Simulation summary

TaNb (Cmmm)
functional: r2SCAN+rVV10
elongation of the equilibrium shape: 1
flatness of the equilibrium shape: 1.01
mean surface energy of the equilibrium shape: 2.751 J/m²
formation energy of a 5 nm particle: 0.390 eV per atom
sphericity of the equilibrium shape: 0.95